Simulation summary

Ti2Mo2AlC3 (P6_3/mmc) by r²SCAN -> net moment per formula unit 0.00 μB
Cs5CuSb2 (R-3m) by r²SCAN -> net magnetic moment per f.u. 0.00 μB